Compound; Symmetry; Method; Result
LaI3 (lanthanum triiodide); Cmcm; r2SCAN+rVV10; "in-plane conduction-band effective mass 1.4 mₑ; density-of-states mass of conduction electrons 1.4 mₑ; electron effective density of states (Nc) at 300 K 4.3e+19 per cm³; CB1–CB2 separation 0.17 eV; effective mass of holes 0.69 mₑ; effective hole mass in the layer plane 0.53 mₑ"
CoSCl; Pmmn; r2SCAN+rVV10; "in-plane conduction-band effective mass 0.38 mₑ; density-of-states mass of conduction electrons 1.4 mₑ; electron effective density of states (Nc) at 300 K 4.3e+19 per cm³; CB1–CB2 separation 0.05 eV; effective mass of holes 0.28 mₑ; effective hole mass in the layer plane 0.19 mₑ"
C14H18CuMo4N10O13; P-1; r2SCAN+rVV10; "in-plane conduction-band effective mass 8.2 mₑ; density-of-states mass of conduction electrons 6.2 mₑ; electron effective density of states (Nc) at 300 K 3.9e+20 per cm³; energy of the next same-spin conduction band above the lowest conduction band 0.53 eV; opposite-spin CB edge relative to the overall CB minimum 0.61 eV; effective mass of holes 31 mₑ"
C4H8CaO10P2; P2/c; r2SCAN+rVV10; "in-plane conduction-band effective mass 16 mₑ; density-of-states mass of conduction electrons 11 mₑ; electron effective density of states (Nc) at 300 K 9.3e+20 per cm³; CB1–CB2 separation 0.00 eV; effective mass of holes 32 mₑ; hole DOS effective mass 23 mₑ"
LiSnBr3; Cmc21; r2SCAN+rVV10; "in-plane conduction-band effective mass 0.61 mₑ; density-of-states mass of conduction electrons 2.4 mₑ; electron effective density of states (Nc) at 300 K 9e+19 per cm³; CB1–CB2 separation 0.01 eV; effective mass of holes 2.6 mₑ; effective hole mass in the layer plane 2.4 mₑ"